{"compound": "Li4BeBr6", "space_group": "Cc", "method": "HSE06", "computed band gap [eV]": 6.05}